Calculated properties

With LDA (VWN), we obtain for cubic Au₂InPd in #225 a density of states N(E) averaged over approximately EF ± 0.2 eV of 0.339 states/eV per atom and a Fermi velocity averaged over the Fermi surface of 11.27 10⁵ m/s. Calculations on Cu3Ag in P4/nmm with r2SCAN meta-GGA yield a mean ε2 over 800–2500 nm (interband only, no Drude term) of 7.7.